Simulation summary

[PBEsol] Sn3GeSi4C8 (R3m, No. 160): unit cell volume (hexagonal axes) = 603.6 Å³, number of formula units Z = 3
[HISS] SnGe2SiO8 (P-4, No. 81): unit cell volume = 210.7 Å³, number of formula units Z = 1, volume per atom = 17.56 Å³
[r2SCAN+rVV10] Cs2RbErO3 (C2/m, No. 12): unit cell volume (Z = 4) = 696.1 Å³
[r2SCAN] Sc2InP3 (P-6m2, No. 187): unit cell volume (6 atoms) = 119.7 Å³
[PBEsol] ZrTiGeSi3 (C2, No. 5): unit cell volume = 185.7 Å³, number of formula units Z = 2
[r2SCAN] ScAg2Sn (Pnma, No. 62): unit cell volume (16 atoms) = 336.0 Å³
[r2SCAN] Co2Ni2CuAl5 (P2/m, No. 10): unit cell volume = 117.5 Å³, number of atoms in the cell = 10
[r2SCAN] LaPdO2F (Pnma, No. 62): unit cell volume = 289.4 Å³, number of formula units Z = 4, volume per atom = 14.47 Å³
[PET-MAD-S 1.6 (machine-learned potential)] Sr2Mg2Ag4Al3In (Cm, No. 8): unit cell volume = 551.7 Å³, number of formula units Z = 2
[HSE06] LaYTa2O8 (P2, No. 3): unit cell volume = 156.4 Å³, number of formula units Z = 1
[SevenNet-0+D3(BJ) (machine-learned potential)] Hf2TiS4Se2 (C2/m, No. 12): unit cell volume (18 atoms) = 377.6 Å³, volume per atom = 20.98 Å³
[r2SCAN] Ba2Mg17 (R-3m, No. 166): unit cell volume (hexagonal axes) = 1518 Å³, number of atoms in the cell = 57
[r2SCAN] beta-antimony tetroxide (C2/c, No. 15): unit cell volume = 309.8 Å³, number of atoms in the cell = 24, volume per atom = 12.91 Å³
[r2SCAN] SrLaTi2O6 (I-42m): unit cell volume = 240.8 Å³, number of formula units Z = 2
[PBEsol] ordered PbS0.75Se0.25 (P4/mmm, No. 123): unit cell volume = 210.7 Å³, number of atoms in the cell = 8
[PBEsol+D3(BJ)-ATM+SOC] BaMgOPo (P63mc, No. 186): unit cell volume = 214.0 Å³, number of atoms in the cell = 8